Sc3Sb [Pm-3m] by DFT-PBEsol -> unit cell volume (Z = 1) 87.00 Å³, volume per atom 21.75 Å³
NbRu2Ti [Fm-3m] by rSCAN -> unit cell volume (16 atoms) 241.4 Å³, volume per atom 15.09 Å³